Computed values

Compound, Space group, Theory, Result
rhombohedral Ga5Ge2Bi, "R-3m, rhombohedral", DFT-r2SCAN, "volume of the unit cell (hexagonal axes, Z = 30) 6098 Å³; volume per atom 25.41 Å³"
rhombohedral Bi3AsTe6, "R3m, rhombohedral", DFT-HSE06, "volume of the unit cell (hexagonal axes, 30 atoms) 1030 Å³"
hexagonal SrHSCl, "P63mc, hexagonal", r2SCAN+rVV10, volume of the unit cell (8 atoms) 202.4 Å³
rhombohedral YTiBr6, "R3, rhombohedral", BEEF-vdW, "volume of the unit cell (hexagonal axes, Z = 3) 826.6 Å³"
Mg2Zr2Ga, I4/mmm, MACE-MPA-0 (machine-learned potential), volume of the unit cell (Z = 2) 207.0 Å³
orthorhombic SnMoO4, "Cmmm, orthorhombic", MACE-MPA-0 (machine-learned potential), volume of the unit cell 148.3 Å³; number of atoms in the cell 12
triclinic TaTe4I, "P-1, triclinic", rVV10, volume of the unit cell 400.9 Å³; number of formula units Z 2
monoclinic TiSnNbS6, "Cm, monoclinic", PBE+D3(BJ), volume of the unit cell (18 atoms) 356.9 Å³; volume per atom 19.83 Å³
monoclinic GaAlP2, "C2/m, monoclinic", GFN1-xTB (tight binding), volume of the unit cell 369.6 Å³; number of formula units Z 4
Ca2Zn5Ge3, Ibam, DFT-r2SCAN, volume of the unit cell (40 atoms) 745.2 Å³
Ta2Te3, C2/m, r2SCAN+rVV10, volume of the unit cell 529.4 Å³; number of atoms in the cell 20; volume per atom 26.47 Å³
rhombohedral In2Al2P3As, "R3m, rhombohedral", SevenNet-0 (machine-learned potential), volume of the unit cell (hexagonal axes) 581.2 Å³; number of formula units Z 3; volume per atom 24.22 Å³